Simulation summary

[r²SCAN+rVV10] Tl8V2O9 (space group P-3): magnetic moment = 0.00 μB/formula unit
[r²SCAN+U+rVV10] VMg3Cl8 (space group R-3m): magnetic moment = 0.00 μB/formula unit
[DFT (PBEsol)] MgHfH4 (space group R-3m): magnetic moment = 0.00 μB/formula unit
[r2SCAN meta-GGA] CoSn2As2O10 (space group P21/c) (remark: another spin order may be lower): magnetic moment = 3.0 μB/formula unit
[DFT (PBEsol)] Sn3Co8Ti4Si (space group R-3m) (remark: another spin order may be lower): magnetic moment = 7.87 μB/formula unit
[r²SCAN+U+rVV10] MnO5S (space group C2/c): magnetic moment = 0.00 μB/formula unit
[r2SCAN meta-GGA] alpha-ThSi2-type LaSi2 (space group I41/amd): magnetic moment = 0.00 μB/formula unit
[WC] CuNi2 (space group C2/c) (remark: another spin order may be lower): magnetic moment = 0.94 μB/formula unit
[r2SCAN meta-GGA] Mg3LaN3 (space group I4_132): magnetic moment = 0.00 μB/formula unit
[r²SCAN+U] V5Li3O8 (space group P2): magnetic moment = 0.00 μB/formula unit
[r2SCAN meta-GGA] Zn2Zr7Te2 (space group Imm2): magnetic moment = 0.00 μB/formula unit
[r2SCAN meta-GGA] Ni5Pt3 (space group P4/mmm): magnetic moment = 5.14 μB/formula unit